Computed values

Within MACE-MPA-0+D3(BJ) (machine-learned potential), LiAsO2 (P4/nmm) is found to have a unit cell volume (Z = 2) of 90.85 Å³ and a volume per atom of 11.36 Å³.

Within r2SCAN, tetragonal CaMgLaAg (P4mm, no. 99) is found to have a unit cell volume (4 atoms) of 115.0 Å³.